First-principles data

## Mg2Pt9Bi (space group P4/mmm)
DFT (r2SCAN) results
electrons per atom (filled shells, Pt 5d): 9.1
band centre from the Fermi level (filled shells, Pt 5d): -3.27 eV
electrons per atom (filled shells, Bi 6s): 1.8
band centre from the Fermi level (filled shells, Bi 6s): -11.22 eV
electrons per atom (filled shells, Bi 6p): 2.9
band centre from the Fermi level (filled shells, Bi 6p): -5.41 eV

## MgNi2Si (space group P63/mmc)
DFT (r2SCAN) results
unscreened plasma energy of free electrons: 6.07 eV
least unscreened plasma energy over polarisations: 5.09 eV
lowest plasmon: 17.94 eV
plasmonic quality −ε1/ε2 at 633 nm: 0.40
sunlight absorbed by an opaque piece: 38 %
daylight through a 10 nm film: 33 %

## Co3Si7Y3 (space group Amm2)
DFT (r2SCAN) results
resistivity times mean free path along worst axis: 43.9 ×10⁻¹⁶ Ω m²

## Cs2UO2Br4 (space group C2/m)
DFT (r2SCAN) results
lowest optical phonon at the zone centre (negative if imaginary): 33.54 cm⁻¹
mean electronic relative permittivity: 2.994
long-wavelength refractive index (mean over directions): 1.730

## alpha-niobium dioxide, at a pressure of 1.5 GPa
HLE17 results
calculated band gap: 0.7 eV
measured: NbO2 (I41/a) at ambient pressure: band gap 0.88 eV

## AgIn4 (space group I4/mmm), (110) surface, thickness t = 4.6 Å
DFT (r2SCAN) results
surface energy: 0.5 J/m²

## F5LaSr (space group P4/mmm)
SevenNet-0+D3(BJ) (machine-learned potential) results
volume: 14 Å³ per atom

## NiYZn4 (space group P-6m2)
DFT (r2SCAN) results
permittivity at 633 nm (ε1): -2.7
permittivity at 633 nm (ε2): 14

## AgCl4CsTl (space group Cmcm)
r2SCAN+rVV10 results
interband ε2 (0.5 eV): 15
interband ε2 (0.75 eV): 4.9
interband ε2 (1 eV): 1.7
interband ε2 (1.25 eV): 2.2
interband ε2 (1.5 eV): 1.4
interband ε2 (2 eV): 1.8

## CMoV (space group P3m1), neutral point defect Va_V, 27-atom host supercell, chemical potentials taken from the elemental phases
rMS-RPBEl results
remark: doubtful: it includes the strain energy of another functional's geometry
formation energy: 4.2 eV

## AgBa2MoO6 (space group C2/m), (110) surface, outermost layer a half layer of Ag, subsurface BaO2
DFT (r2SCAN) results
outer atoms move out from slab middle (Ag): -0.14 Å

## C6H4O2NBr (space group P-1)
r2SCAN+rVV10 results
energy above hull: 504 meV/atom
cohesive energy: 4.88 eV/atom
density: 2.12 g/cm³